r²SCAN run on chalcopyrite In0.5Ga0.5Sb finished: unit cell volume (16 atoms) = 509.3 Å³
r²SCAN+rVV10 run on ZnPdSeO6 (P-31c) finished: unit cell volume = 184.9 Å³, number of formula units Z = 2
GGA-PBE run on Li3TaS4 (Pmn21) finished: unit cell volume = 354.9 Å³, number of formula units Z = 2
MACE-MPA-0 (machine-learned potential) run on Ag3Ti (Fm-3m, cubic) finished: unit cell volume = 284.3 Å³, number of formula units Z = 4
r²SCAN run on Ga6GeAs4TeSe4 (P1) finished: unit cell volume (16 atoms) = 393.9 Å³, volume per atom = 24.62 Å³
GGA-PBEsol run on SnAgAl3 (Cm, monoclinic) finished: unit cell volume (10 atoms) = 185.8 Å³
r²SCAN run on Pa2ThLa3N6 (C2/m, monoclinic) finished: unit cell volume (24 atoms) = 409.2 Å³
r²SCAN run on Y3Mg3Co4 (Amm2) finished: unit cell volume (Z = 2) = 406.2 Å³, volume per atom = 20.31 Å³
LDA run on ZnMg4Se2Te3 (R3m, rhombohedral) finished: unit cell volume (hexagonal axes) = 870.9 Å³, number of atoms in the cell = 30
GGA-PBEsol run on NaPoS2 (I41/amd) finished: unit cell volume (Z = 4) = 373.5 Å³
PET-OMAD-S (machine-learned potential) run on ZrSi2-type hafnium disilicide finished: unit cell volume (12 atoms) = 190.9 Å³
r²SCAN run on Ru3B4 (P63/mmc, hexagonal) finished: unit cell volume (14 atoms) = 133.7 Å³, volume per atom = 9.550 Å³
r²SCAN run on Mg2CdHgTe3Se (P1) finished: unit cell volume = 261.5 Å³, number of formula units Z = 1
r²SCAN run on PbCdCs2O4 (P-1, triclinic) finished: unit cell volume (Z = 3) = 434.8 Å³
r²SCAN run on GaAcF6 (R-3m, rhombohedral) finished: unit cell volume (hexagonal axes) = 307.0 Å³, number of formula units Z = 3
PET-OMAD-S (machine-learned potential) run on InTlAg2I4 (I422, tetragonal) finished: unit cell volume = 505.0 Å³, number of formula units Z = 2, volume per atom = 31.57 Å³
r²SCAN run on Au4AgMg2Ba (R-3m, rhombohedral) finished: unit cell volume (hexagonal axes, Z = 3) = 539.3 Å³
SOGGA run on MgGeZn3O5 (Imm2, orthorhombic) finished: unit cell volume (Z = 2) = 251.2 Å³
PET-OMAD-S (machine-learned potential) run on RhRu4Ti5 (P4/mmm, tetragonal) finished: unit cell volume (Z = 1) = 141.8 Å³
r²SCAN+rVV10 run on wurtz-stannite MgCu2SiSe4 finished: unit cell volume = 346.9 Å³, number of formula units Z = 2
PET-OMAD-S (machine-learned potential) run on La4As2SbBi (P2/m, monoclinic) finished: unit cell volume (Z = 1) = 254.4 Å³
PET-OMAD-S (machine-learned potential) run on Cd2CaAs2 (P-3m1, trigonal) finished: unit cell volume = 117.3 Å³, number of atoms in the cell = 5
HSE run on TiBaAs2S8 (P-3, trigonal) finished: unit cell volume (12 atoms) = 281.3 Å³
CAM-B3LYP run on BaSr2ZnSi2O8 (P-3m1) finished: unit cell volume = 185.9 Å³, number of formula units Z = 1
r²SCAN run on Sn3GeO8 (P-421m, tetragonal) finished: unit cell volume = 273.1 Å³, number of formula units Z = 2, volume per atom = 11.38 Å³
SG4 run on GaIn4As3P2 (R3m) finished: unit cell volume (hexagonal axes) = 776.4 Å³, number of atoms in the cell = 30, volume per atom = 25.88 Å³
PET-OMat-S (machine-learned potential) run on vanadium(V) sulfide (Cmmm, orthorhombic) finished: unit cell volume = 308.5 Å³, number of atoms in the cell = 14
GGA-PBEsol run on Ag4Pt4Sc3Y (Cm, monoclinic) finished: unit cell volume (24 atoms) = 434.0 Å³, volume per atom = 18.08 Å³
GGA-PBEsol run on In4P3Bi (P-43m, cubic) finished: unit cell volume = 225.6 Å³, number of formula units Z = 1
r²SCAN run on Be2Si2AsP3 (Pm, monoclinic) finished: unit cell volume (8 atoms) = 137.9 Å³
r²SCAN+rVV10 run on VTiRb2S4 (Fddd, orthorhombic) finished: unit cell volume (Z = 8) = 1805 Å³, volume per atom = 28.21 Å³
r²SCAN run on Ca4Ni3O10 (C2/m) finished: unit cell volume (34 atoms) = 405.6 Å³